DFT results

According to r²SCAN+D3(BJ)-ATM, tetragonal AlBaGa (#129) has a computed energy of the lowest unoccupied state relative to the highest occupied state of 0.000 eV. At the DSH level, Ga_Si in β-strontium orthosilicate (#14) (substitution level 1/4) shows a computed energy of the lowest unoccupied state relative to the highest occupied state of 4.597 eV, a total spin moment per cell of 1 μ_B and a maximum spin magnetic moment on a single atom of 0.674 μ_B. According to DFT-HSE06, W_Ta in tetragonal tantalum arsenide (#109) (substitution level 1/18) has a computed energy of the lowest unoccupied state relative to the highest occupied state of 0.000 eV. According to r²SCAN+rVV10, Na_W in monoclinic nickel tungstate (#13) (substitution level 1/4) (remark: not the ground state) has a computed energy of the lowest unoccupied state relative to the highest occupied state of 0.150 eV. At the DD-r²SCANH level, Te substituting for Cl in Cs2CaCl2I2 (I4/mmm) (1 in 10) shows a computed energy of the lowest unoccupied state relative to the highest occupied state of 3.200 eV, a total spin moment per cell of 1 μ_B and a maximum spin magnetic moment on a single atom of 0.582 μ_B. According to HISS, tetragonal PScSe (#129) has a computed energy of the lowest unoccupied state relative to the highest occupied state of 0.000 eV. According to SOGGA11, neutral V_Ga (site 3 of 3) in triclinic AlGa5P2Sb4 (#1) (calculated in a cell of 24 atoms) has a computed energy of the lowest unoccupied state relative to the highest occupied state of 0.000 eV. At the vdW-DF-C09 level, neutral Mg_i in monoclinic Hg4MgTe5 (#8) (calculated in a cell of 30 atoms) shows a computed energy of the lowest unoccupied state relative to the highest occupied state of 0.000 eV. At the DFT-PBEsol level, F_O (site 3 of 3) in monoclinic INaO6Pb2 (#14) (substitution level 1/24) shows a computed energy of the lowest unoccupied state relative to the highest occupied state of 0.412 eV. According to DFT-r2SCAN, W3MoS5Te3 (Pm) has a computed energy of the lowest unoccupied state relative to the highest occupied state of 0.081 eV.